Simulation summary

PET-MAD-S 1.6 (machine-learned potential) predicts that tetragonal HfTiN2 [P4/mmm, #123] has a unit cell volume (4 atoms) of 42.83 Å³.
DFT-PBE gives tetragonal AgSn2 [I4/mmm, #139] a unit cell volume of 149.5 Å³, a number of formula units Z of 2 and a volume per atom of 24.92 Å³.